Computed values

At the DFT-PBEsol level, HfRhPtMg in I4̄m2 shows an E_f of -0.88 eV/atom.
At the DFT (r2SCAN) level, Sc₄ZnAl₃ in R3̄m shows an E_f of -0.46 eV/atom.
According to hybrid DFT (HSE06), AgAlF₆ in R3̄ has an E_f of -2.09 eV/atom.
At the r2SCAN+rVV10 level, anti-bixbyite Mg₃Sb₂ shows an E_f of -0.49 eV/atom. Experiment gives Mg3Sb2 (P-3m1) a formation enthalpy of -300.1 kJ/mol.
According to hybrid DFT (HSE06), Pb₄SSe₂Te in P4̄m2 has an E_f of -0.34 eV/atom.
According to r2SCAN+U+rVV10, CsTlCo₂Cl₈ in P1̄ has an E_f of -1.07 eV/atom.
According to MACE-MPA-0 (machine-learned potential), Zn₂SiO₄ in I4̄2m has an E_f of -2.18 eV/atom. When Zn2SiO4 (trigonal, R-3) is measured, the formation enthalpy is -1642 kJ/mol, or -2.431 eV/atom.
At the r2SCAN+rVV10 level, C₅H₉N₉O₂S in P1̄ shows an E_f of -0.03 eV/atom.
At the DFT (r2SCAN) level, CrFeIr₂ in P4/mmm shows an E_f of -0.24 eV/atom.
According to hybrid DFT (HSE06), HgMg₂SeSTe in Cm has an E_f of -0.98 eV/atom.
At the hybrid DFT (HSE06) level, MgMo4AlC2 in P-6m2 shows an E_f of -0.09 eV/atom.
At the DFT (r2SCAN) level, Sc3AuZn2 in P-3m1 shows an E_f of -0.56 eV/atom.